{"formula": "YMg3Ga2", "sg": "Immm, No. 71", "xc": "r²SCAN", "average Bader charge of Y [e]": 1.46, "average Bader charge of Mg [e]": 1.37, "average Bader charge of Ga [e]": -2.76}
{"formula": "CaNiCuGa", "sg": "R3m", "xc": "r²SCAN", "average Bader charge of Ca [e]": 1.39, "average Bader charge of Ni [e]": -0.70, "average Bader charge of Cu [e]": -0.51, "average Bader charge of Ga [e]": -0.19}
{"formula": "CrRhIr2", "sg": "Amm2", "xc": "r²SCAN", "average Bader charge of Cr [e]": 1.09, "average Bader charge of Rh [e]": -0.19, "average Bader charge of Ir [e]": -0.45}
{"formula": "BaPt4Ga6", "sg": "P-6m2, No. 187", "xc": "r²SCAN", "average Bader charge of Ba [e]": 1.27, "average Bader charge of Pt [e]": -1.18, "average Bader charge of Ga [e]": 0.58}
{"formula": "Mg2ZnSe2S", "sg": "Cmc21", "xc": "r²SCAN", "average Bader charge of Mg [e]": 1.66, "average Bader charge of Zn [e]": 0.92, "average Bader charge of Se [e]": -1.45, "average Bader charge of S [e]": -1.33}
{"formula": "Mg5Pd3Ag", "sg": "P63/mcm", "xc": "r²SCAN", "average Bader charge of Mg [e]": 1.54, "average Bader charge of Pd [e]": -2.28, "average Bader charge of Ag [e]": -0.84}
{"formula": "Ta3Mo13", "sg": "Amm2", "xc": "r²SCAN", "average Bader charge of Ta [e]": 0.62, "average Bader charge of Mo [e]": -0.14}
{"formula": "Fe3SnGe", "sg": "R-3m, No. 166", "xc": "r²SCAN", "average Bader charge of Fe [e]": 0.12, "average Bader charge of Sn [e]": 0.00, "average Bader charge of Ge [e]": -0.37}
{"formula": "BaIr5Si3", "sg": "Cmcm, No. 63", "xc": "r²SCAN", "average Bader charge of Ba [e]": 1.31, "average Bader charge of Ir [e]": -0.93, "average Bader charge of Si [e]": 1.12}
{"formula": "C16H9CrMnO7", "sg": "P-1, No. 2", "xc": "r²SCAN+rVV10", "average Bader charge of Cr [e]": 1.19, "average Bader charge of Mn [e]": 1.05, "average Bader charge of H [e]": 0.10, "average Bader charge of C [e]": 0.34, "average Bader charge of O [e]": -1.22}
{"formula": "K3Mg2PaSe6", "sg": "C2/m, No. 12", "xc": "r²SCAN+rVV10", "average Bader charge of K [e]": 0.79, "average Bader charge of Mg [e]": 1.69, "average Bader charge of Pa [e]": 2.22, "average Bader charge of Se [e]": -1.33}
{"formula": "MgVCoRu", "sg": "F-43m", "xc": "r²SCAN", "average Bader charge of Mg [e]": 1.58, "average Bader charge of V [e]": 1.00, "average Bader charge of Co [e]": -0.93, "average Bader charge of Ru [e]": -1.65}
{"formula": "Zr3RhGa3", "sg": "Cmcm, No. 63", "xc": "r²SCAN", "average Bader charge of Zr [e]": 1.37, "average Bader charge of Rh [e]": -1.32, "average Bader charge of Ga [e]": -0.93}
{"formula": "PuP4O12", "sg": "C2/m, No. 12", "xc": "r²SCAN+U", "average Bader charge of Pu [e]": 2.84, "average Bader charge of P [e]": 3.90, "average Bader charge of O [e]": -1.54}
{"formula": "Ag2MgAlSe4", "sg": "I-4, No. 82", "xc": "r²SCAN+rVV10", "average Bader charge of Ag [e]": 0.37, "average Bader charge of Mg [e]": 1.64, "average Bader charge of Al [e]": 2.23, "average Bader charge of Se [e]": -1.15}
{"formula": "BiPt4Te8", "sg": "R-3m", "xc": "r²SCAN+rVV10", "average Bader charge of Bi [e]": 0.44, "average Bader charge of Pt [e]": -0.41, "average Bader charge of Te [e]": 0.15}
{"formula": "Mg3In4Al", "sg": "I4/mmm", "xc": "r²SCAN", "average Bader charge of Mg [e]": 1.44, "average Bader charge of In [e]": -1.05, "average Bader charge of Al [e]": -0.12}
{"formula": "La3Cu3As4", "sg": "I-43d", "xc": "r²SCAN", "average Bader charge of La [e]": 1.59, "average Bader charge of Cu [e]": -0.13, "average Bader charge of As [e]": -1.09}
{"formula": "RhCu3Ga3", "sg": "P63/m, No. 176", "xc": "r²SCAN", "average Bader charge of Rh [e]": -0.82, "average Bader charge of Cu [e]": -0.05, "average Bader charge of Ga [e]": 0.32}
{"formula": "VW4Mo", "sg": "C2/m, No. 12", "xc": "r²SCAN", "average Bader charge of V [e]": 0.82, "average Bader charge of W [e]": -0.22, "average Bader charge of Mo [e]": 0.04}
{"formula": "Tl3Mg2CoF9", "sg": "P-3m1", "xc": "r²SCAN+U", "average Bader charge of Tl [e]": 0.88, "average Bader charge of Mg [e]": 1.80, "average Bader charge of Co [e]": 1.55, "average Bader charge of F [e]": -0.86}
{"formula": "ZnV3O(PO4)3", "sg": "P21/m", "xc": "r²SCAN+U", "average Bader charge of Zn [e]": 1.46, "average Bader charge of V [e]": 2.02, "average Bader charge of P [e]": 3.88, "average Bader charge of O [e]": -1.48}
{"formula": "ScTi2", "sg": "Cmcm, No. 63", "xc": "r²SCAN", "average Bader charge of Sc [e]": 1.01, "average Bader charge of Ti [e]": -0.50}
{"formula": "CrFe2Pt", "sg": "I4/mmm, No. 139", "xc": "r²SCAN", "average Bader charge of Cr [e]": 0.80, "average Bader charge of Fe [e]": 0.30, "average Bader charge of Pt [e]": -1.40}